Computed values

With r²SCAN+D3(BJ), we obtain for Zr<sub>4</sub>S<sub>5</sub>Se<sub>2</sub>Te (P3m1) (under an applied pressure of 2 GPa) an average volume per atom of 23.0 Å³/atom.